hexagonal Ho5NiPb3 [No. 193] by r2SCAN meta-GGA => ΔEf -0.7 eV per atom
rhombohedral Al4C3, (10-10) plane strained biaxially by +1% by GGA-PBEsol => lowest optical phonon frequency at Γ (imaginary shown as negative) 166.8 cm^-1, mean phonon thermal conductivity κph at a temperature of 300 K 23.00 W/m-K, κph(300 K) perpendicular to the c axis 23.84 W/m-K, c-axis component of the lattice thermal conductivity tensor at 300 K 21.31 W/m-K, isotopically pure lattice thermal conductivity κ_pure at 300 K, averaged over x, y and z 23.04 W/m-K
tetragonal Ba2CaCeGd2Cu2Ti2O14 [No. 99] by r2SCAN+U => mean Bader basin volume V_Bader of Ba 21.6 Å³, mean Bader basin volume V_Bader of Ca 11.8 Å³, mean Bader basin volume V_Bader of Ce 15.1 Å³, mean Bader basin volume V_Bader of Gd 14.4 Å³, mean Bader basin volume V_Bader of Cu 10.0 Å³, mean Bader basin volume V_Bader of Ti 6.6 Å³
chalcostibite CuSbS2 [Pnma], -3.6% uniaxial strain along [010] by GGA-PBEsol => orientationally averaged effective hole mass (harmonic average) 0.710 m₀, energy relative to the unstrained structure 7.347 meV atom⁻¹, longitudinal stress in uniaxial tension (+) or compression (−) -3.246 GPa
hexagonal Cs3B6H12S4Br [No. 186] by r2SCAN meta-GGA => maximum squared thickness-shear coupling factor 1.6 %, thin-film piezo coefficient e31f (max.) 0.09 C/m², maximum energy harvesting figure of merit 0.15 GPa
C40 VGe2 by r2SCAN meta-GGA => L* value 77, CIE a* 2, b* coordinate in CIELAB colour space 3, C*ab 3
monoclinic C12H14O4Zn [No. 9] by r2SCAN+rVV10 => C44 10.5 GPa, C55 21.8 GPa, C66 13.9 GPa, C15 18.6 GPa, C25 1.8 GPa, C35 15.1 GPa
orthorhombic Y3Sn5Bi2 [No. 65] by r2SCAN+rVV10 (remark: metallic, and in good metals electrons carry most of the heat) => ratio of bulk to shear moduli (K/G) 2.27, longitudinal acoustic velocity 3.56 km s⁻¹, transverse acoustic velocity 1.88 km s⁻¹, mean sound velocity vm 2.10 km s⁻¹, TD 209 K, glass limit of κ_lat 0.45 W/m-K
WS2(0001) with a MoSe2(0001) overlayer by r2SCAN+rVV10 with HSE06 band edges => valence band offset Ev(MoSe2) − Ev(WS2) 0.26 eV, conduction band offset Ec(MoSe2) − Ec(WS2) 0.16 eV
orthorhombic SrInCuS3 [No. 63] by r2SCAN meta-GGA => ΔEf -1.2 eV per atom
cubic YCuAuIn [No. 216] by r2SCAN meta-GGA => C_abs/V of a small sphere in water (400–700 nm) 22 μm²/μm³, C_abs/V of a small sphere in water (700–1350 nm) 4.3 μm²/μm³
Cmcm ZrSi(010) on Fm-3m MgO(100) by r2SCAN+rVV10 (remark: this method failed a lab check: work of separation) => work of separation W_sep 0.560 J/m²